{"formula": "hexagonal Sc6CoTe2", "sg": "P-62m, no. 189", "xc": "DFT (r2SCAN)", "cell volume (9 atoms) [Å³]": 195.5}